Computed values

Task: estimate the LDA result for Hf2Si in P63/mmc.
Answer: volume 17.4 Å³ per atom

Q: What does r2SCAN+rVV10 give for Bi2MgTe4 in R-3m?
A: The volume is 33.0 Å³ per atom.